{"compound": "In4Mn", "space_group": "No. 229", "method": "PBEsol+DMFT at 600 K with a fixed double counting", "magnetic ions' share of the states at the poorer edge of the gap by DMFT, taken as 0 if there is no gap or a wide band sets it [%]": 0.00}
{"compound": "Co9Ge", "space_group": "R32", "system": "double counting: fixed, bands: r2scan, kelvin: 600", "method": "r²SCAN+DMFT at 600 K with a fixed double counting", "magnetic ions' share of the states at the poorer edge of the gap by DMFT, taken as 0 if there is no gap or a wide band sets it [%]": 0.00}